DFT results

[r²SCAN] orthorhombic NaCuNpSe3 (space group Cmcm, No. 63): theoretical E_g^dir = 0.92 eV, theoretical SOC-corrected band gap = 0.72 eV
[HSE] rhombohedral Rb2HgSnBr6 (space group R-3, No. 148): theoretical E_g^dir = 1.84 eV, theoretical SOC-corrected band gap = 1.03 eV, theoretical minimum direct band gap with spin-orbit coupling = 1.82 eV
[HSE] trigonal PbZnCoF6 (space group P-31c, No. 163): theoretical E_g^dir = 5.00 eV, theoretical SOC-corrected band gap = 4.66 eV
[HSE] orthorhombic NpI2Cl3 (space group Imm2, No. 44): theoretical E_g^dir = 0.62 eV
[HSE] SrAgScSe2S (space group Cmcm): theoretical E_g^dir = 2.24 eV, theoretical SOC-corrected band gap = 1.87 eV
[r2SCAN+rVV10] monoclinic Tl2PbPuS4 (space group P2/m, No. 10): theoretical E_g^dir = 0.14 eV, theoretical SOC-corrected band gap = 0.12 eV
[HSE] InCrTeO6 (space group P-31c): theoretical E_g^dir = 3.17 eV, theoretical SOC-corrected band gap = 2.97 eV
[HSE] monoclinic La5YN6 (space group C2/m, No. 12): theoretical E_g^dir = 0.82 eV, theoretical SOC-corrected band gap = 0.74 eV, theoretical minimum direct band gap with spin-orbit coupling = 0.74 eV